Computed values

Calculations on rhombohedral BaAu12Al6 (R-3m, #166) with DFT-r2SCAN yield a Fermi-level density of states g(EF) in the presence of SOC of 0.28 per eV per atom.
Calculations on hexagonal Ho6CoBi2 (P-62m, #189) with r²SCAN+rVV10 (remark: 4f levels left out) yield a Fermi-level density of states g(EF) in the presence of SOC of 0.60 per eV per atom.
With DFT-r2SCAN, we obtain for La2Au3Zn4Al (P-4m2) a Fermi-level density of states g(EF) in the presence of SOC of 0.58 per eV per atom.
With DFT-r2SCAN, we obtain for Pd2In2Bi (P4/mbm) a Fermi-level density of states g(EF) in the presence of SOC of 0.40 per eV per atom.
With DFT-r2SCAN, we obtain for orthorhombic NaNiPuSe3 (Cmcm, #63) a Fermi-level density of states g(EF) in the presence of SOC of 0.59 per eV per atom.
With DFT-r2SCAN, we obtain for tetragonal Ni6GaSn (P4/mmm, #123) a Fermi-level density of states g(EF) in the presence of SOC of 0.43 per eV per atom.
Calculations on orthorhombic Ca2Pt3Al9 (Cmcm, #63) with DFT-r2SCAN yield a Fermi-level density of states g(EF) in the presence of SOC of 0.15 per eV per atom and a cohesive energy with SOC of 4.57 eV/atom.
Calculations on hexagonal Hf3Ti3CoAs2 (P-62m, #189) with DFT-r2SCAN yield a Fermi-level density of states g(EF) in the presence of SOC of 0.76 per eV per atom.
Calculations on orthorhombic TiAuZnAl (Pmmm, #47) with DFT-r2SCAN yield a Fermi-level density of states g(EF) in the presence of SOC of 0.49 per eV per atom.
Calculations on orthorhombic HfCuSi (Pnma, #62) with DFT-r2SCAN yield a Fermi-level density of states g(EF) in the presence of SOC of 0.39 per eV per atom and a cohesive energy with SOC of 5.49 eV/atom.
Calculations on tetragonal UAs2 (uranium diarsenide) (P4/nmm, #129) with DFT-r2SCAN yield a Fermi-level density of states g(EF) in the presence of SOC of 0.53 per eV per atom.
Calculations on monoclinic TaVSe4 (C2/m, #12) with r²SCAN+rVV10 yield a Fermi-level density of states g(EF) in the presence of SOC of 0.19 per eV per atom.
With DFT-r2SCAN, we obtain for monoclinic Ca2ScHfP4 (P2/m, #10) a Fermi-level density of states g(EF) in the presence of SOC of 0.29 per eV per atom and a cohesive energy with SOC of 4.87 eV/atom.
With DFT-r2SCAN, we obtain for orthorhombic Hf2Co3Si4 (Pbcn, #60) a Fermi-level density of states g(EF) in the presence of SOC of 0.50 per eV per atom and a cohesive energy with SOC of 5.65 eV/atom.
With DFT-r2SCAN, we obtain for tetragonal Mg4HfZn5 (P4/mmm, #123) a Fermi-level density of states g(EF) in the presence of SOC of 0.30 per eV per atom and a cohesive energy with SOC of 2.13 eV/atom.
With DFT-r2SCAN, we obtain for tetragonal Mg4In4Sn (I4/mmm, #139) a Fermi-level density of states g(EF) in the presence of SOC of 0.37 per eV per atom.